melt-quenched amorphous Si$_{0.46}$N$_{0.33}$H$_{0.21}$ (mass density 2.543 g cm⁻³) by r2SCAN+rVV10 (remark: a learned potential made the glass) => harmonic phonon specific heat at 500 K 1.04 J g⁻¹ K⁻¹, harmonic phonon specific heat at 600 K 1.12 J g⁻¹ K⁻¹